1. Cu2Al2Te3S [C2]: r2SCAN and r2SCAN+rVV10 highest polar longitudinal frequency 420 cm-1
2. B3 aluminum antimonide (110) with an orthorhombic tetraindium tritelluride (010) overlayer: r2SCAN+rVV10 work of separation 0.53 J/m², shortest distance across 2.63 Å, interface dipole -0.15 eV
3. C14H22CuN4 [P-1], at a pressure of 1 GPa: rVV10 (remark: doubtful: the cell isn't fully relaxed; without LO-TO splitting) highest zone-center phonon 3411 cm⁻¹
4. Mg2HfZn3 intermetallic [P4/mmm]: PET-MAD-S 1.6 (machine-learned potential) lowest optical phonon at the zone centre (negative if imaginary) 87.13 cm⁻¹
5. lithium aluminum iridium oxide (Li2AlIrO4) [P2/m]: r2SCAN+SOC calculated smallest direct gap 2.262 eV
6. SnGeSi4C4 [Cm], at 3 GPa: HSE density of states within about 0.2 eV of the Fermi level 0.058 states/eV per atom
7. lanthanum scandium boride (LaScB12) [P4/mmm]: r²SCAN colour CIELAB (L*) 56, colour CIELAB (a*) -9, colour CIELAB (b*) -14, colour CIELAB (C*) 17
8. barium yttrium iron oxide (Ba2YFe3O8) [P4/mmm]: r2SCAN+U and HSE06 highest polar longitudinal frequency 690 cm-1
9. RbSiH3 [P21/m], neutral H vacancy (site 1 of 2), 30-atom cell: HISS calculated widest gap near the Fermi level 2.270 eV, calculated gap between filled and empty levels 2.270 eV, net spin moment of the cell 1 μB, largest spin moment on one atom 0.083 μB
10. CrRu4Ga2Al intermetallic [R-3m]: PBEsol+DMFT at 600 K with a fixed double counting, paramagnetic paramagnet's gap by DMFT 0.0 eV, mass enhancement by DMFT 2.00, electronic heat capacity coefficient γ by DMFT, per formula unit 58.8 mJ/(mol K²), instantaneous local moment by DMFT 2.57 μB, lasting local moment by DMFT 1.80 μB
11. PaIBr3 [C2/m]: HSE calculated band gap 2.7 eV
12. CdGa2SeS3 [P1]: r²SCAN distance to the next valence band 0.01 eV
13. bismuth oxide (BiO2) [P42/mnm], initially in the rutile phase: r²SCAN lattice constant a 5.112 Å, lattice constant c 3.539 Å, density 8.653 g/cm³, mean distance to the nearest neighbour 2.224 Å, shortest distance from Bi to another atom 2.224 Å
14. Ti2I5Br [Amm2]: r2SCAN+U+rVV10 formation energy -1.0 eV per atom
15. Ca2RuO4 [P21/c]: r²SCAN rms displacement along one axis at 298 K (Ca) 0.097 Å, rms displacement along one axis at 298 K (Ru) 0.061 Å, rms displacement along one axis at 298 K (O) 0.094 Å
16. Sn8Ni6Co3Ti8Li3 [R3m], temperature: 600, bands: hse06: Boltzmann transport with scattering in proportion to the density of states (r2SCAN's bands fitted to HSE06's, with spin-orbit coupling) Seebeck coefficient without doping at 600 K, with scattering in proportion to the density of states -324 μV/K